Calculated properties

Calculations on Al3ZnPt4La2 [P-4m2] with r2SCAN meta-GGA yield a cell volume of 194.9 Å³ and a number of formula units Z of 1. With DFT (PBEsol), we obtain for Pb2SrBa [Pm] a cell volume (4 atoms) of 151.6 Å³ and a volume per atom of 37.90 Å³. Calculations on AuPdZr4 [P4/mmm] with r2SCAN meta-GGA yield a cell volume (Z = 1) of 123.5 Å³. With HISS+SOC, we obtain for TlBaS6I [P-6m2] a cell volume of 293.1 Å³ and a number of atoms in the cell of 9. With r2SCAN meta-GGA, we obtain for Co3U2Si [P63/mmc] a cell volume (Z = 2) of 168.8 Å³. Calculations on Ba2Co2RhAuB4 [C222] with DFT (PBEsol) yield a cell volume (Z = 2) of 319.6 Å³ and a volume per atom of 15.98 Å³. Calculations on La4Ge2Sb [I-42d] with r2SCAN meta-GGA yield a cell volume (28 atoms) of 860.7 Å³. With r2SCAN+rVV10, we obtain for ReCd8Hg7Te8S8 [P1] a cell volume of 928.6 Å³ and a number of atoms in the cell of 32. With vdW-DF2, we obtain for V6Mo3MnCr2 [Cmmm] a cell volume of 338.4 Å³ and a number of formula units Z of 2. With r2SCAN meta-GGA, we obtain for Hg7Ti10N6 [R3m] a cell volume (hexagonal axes) of 1006 Å³ and a number of formula units Z of 3. With HSE06 hybrid DFT, we obtain for MnBiO3 [C2/c] a cell volume (Z = 8) of 490.8 Å³ and a volume per atom of 12.27 Å³. With r2SCAN meta-GGA, we obtain for Ag2AlGaS4 [I-4] a cell volume of 341.1 Å³ and a number of formula units Z of 2. With r2SCAN-L, we obtain for MgZnSb2O7 [C2] a cell volume of 302.0 Å³ and a number of formula units Z of 2. With PET-OMat-S (machine-learned potential), we obtain for PdFe5 [P-3m1] a cell volume (Z = 1) of 73.66 Å³. With DFT (PBE), we obtain for half-Heusler TiNiSn [F-43m] a cell volume of 210.5 Å³, a number of formula units Z of 4 and a volume per atom of 17.54 Å³. Calculations on Co5Ti4Mg [P4/mmm] with MS1 (remark: doubtful) yield a cell volume of 135.9 Å³ and a number of atoms in the cell of 10.